Simulation summary

formula  space group  theory  density of electronic states at ε_F [per eV per atom]
Pd2TiTe6  C2/m  r2SCAN+rVV10  0.58